crystal, symmetry, theory, result
La3Cu3Zn, No. 63, r2SCAN, unit cell volume 633.4 Å³; number of atoms in the cell 28
Nb3V, Cmcm, PBEsol, unit cell volume 262.7 Å³; number of formula units Z 4
BaZnGa, No. 187, r2SCAN, unit cell volume (3 atoms) 85.95 Å³
AlB8, No. 6, r2SCAN, unit cell volume (Z = 7) 497.1 Å³; volume per atom 7.890 Å³